Computed values

formula  space group  theory  result
ordered GaP₀.₂As₀.₈  Cm  r²SCAN  unit-cell volume 444.4 Å³; number of atoms in the cell 20
ordered In₀.₂₅Al₀.₇₅  Cmmm  HSE06  volume of the conventional unit cell (8 atoms) 151.9 Å³
WGeSi  P6̄2m  PET-OMat-S (machine-learned potential)  unit cell volume (Z = 3) 138.8 Å³
PbGeSSe  Pmn2₁  PET-OMAD-S (machine-learned potential)  unit cell volume 192.6 Å³; number of atoms in the cell 8